Calculated properties

Calculations on CaAu(SeO3)2 in No. 15 with r²SCAN shifted to the HSE06 gap yield a calculated absorption onset relative to the band gap of 0.03 eV, an E_onset (direct absorption, α = 10/μm) of 2.36 eV, a direct optical absorption coefficient α at λ = 589 nm of 0.00 per μm and an ideal solar cell efficiency for a 0.5 μm thick absorber with direct absorption only of 3.8 %.
Calculations on Na4NdSm3Se8 in No. 166 with r²SCAN+rVV10 shifted to the HSE06 gap (remark: 4f levels left out) yield a calculated absorption onset relative to the band gap of 0.78 eV, an E_onset (direct absorption, α = 10/μm) of 3.37 eV, a direct optical absorption coefficient α at λ = 589 nm of 0.00 per μm and an ideal solar cell efficiency for a 0.5 μm thick absorber with direct absorption only of 1.8 %.
Calculations on K3PdIn2O6 in No. 12 with r²SCAN shifted to the HSE06 gap yield a calculated absorption onset relative to the band gap of 0.08 eV, an E_onset (direct absorption, α = 10/μm) of 2.65 eV, a direct optical absorption coefficient α at λ = 589 nm of 0.00 per μm and an ideal solar cell efficiency for a 0.5 μm thick absorber with direct absorption only of 5.6 %.
With r²SCAN+rVV10 shifted to the HSE06 gap, we obtain for RbTlCdBr6 in No. 149 a calculated absorption onset relative to the band gap of 0.16 eV, an E_onset (direct absorption, α = 10/μm) of 3.18 eV, a direct optical absorption coefficient α at λ = 589 nm of 0.00 per μm and an ideal solar cell efficiency for a 0.5 μm thick absorber with direct absorption only of 6.8 %.
With r²SCAN+rVV10 shifted to the HSE06 gap, we obtain for NaIBr3 in No. 2 a calculated absorption onset relative to the band gap of 0.16 eV, an E_onset (direct absorption, α = 10/μm) of 2.88 eV, a direct optical absorption coefficient α at λ = 589 nm of 0.00 per μm and an ideal solar cell efficiency for a 0.5 μm thick absorber with direct absorption only of 8.1 %.
Calculations on ThAl4C4 in No. 87 with r²SCAN shifted to the HSE06 gap yield a calculated absorption onset relative to the band gap of 0.49 eV, an E_onset (direct absorption, α = 10/μm) of 1.91 eV, a direct optical absorption coefficient α at λ = 589 nm of 9.8 per μm and an ideal solar cell efficiency for a 0.5 μm thick absorber with direct absorption only of 7.3 %.
With r²SCAN+rVV10 shifted to the HSE06 gap, we obtain for Cs2GdErTe4 in No. 164 (remark: 4f levels left out) a calculated absorption onset relative to the band gap of 0.56 eV, an E_onset (direct absorption, α = 10/μm) of 2.80 eV, a direct optical absorption coefficient α at λ = 589 nm of 0.28 per μm and an ideal solar cell efficiency for a 0.5 μm thick absorber with direct absorption only of 12.7 %.
With r²SCAN shifted to the HSE06 gap, we obtain for AgScZrS4 in No. 74 a calculated absorption onset relative to the band gap of 0.15 eV, an E_onset (direct absorption, α = 10/μm) of 2.74 eV, a direct optical absorption coefficient α at λ = 589 nm of 3.8 per μm and an ideal solar cell efficiency for a 0.5 μm thick absorber with direct absorption only of 27.7 %.